DFT results

crystal & symmetry & theory & conventional cell volume (Z = 1) [Å³] \\
\hline
Ti₃Cd & #221 & DFT-r2SCAN & 73.04 \\